compound; symmetry; functional; remark; result
monoclinic Al4 S3 Se2 Te1; Cm; r²SCAN+D3(BJ); doubtful: it includes the strain energy of another functional's geometry; formation enthalpy -0.94 eV per atom
SrLaIr2Ge4; Amm2; r²SCAN; -; "La 5d orbital occupancy per atom 2.1; occupied La 5d band center relative to the Fermi level -2.60 eV; La 4f orbital occupancy per atom 0.2; occupied La 4f band center relative to the Fermi level -1.78 eV; Ir 5d orbital occupancy per atom 8.1; occupied Ir 5d band center relative to the Fermi level -2.89 eV"